FeSbZr (Pnma), transition: Néel by PBE force theorem, Monte Carlo → Néel temperature T_N from force-theorem exchange parameters 355 K
Ruddlesden–Popper F4K2Ni, transition: Néel by PBE force theorem, Monte Carlo → Néel temperature T_N from force-theorem exchange parameters 234 K [observed: Néel temperature = 97 K (F4K2Ni type)]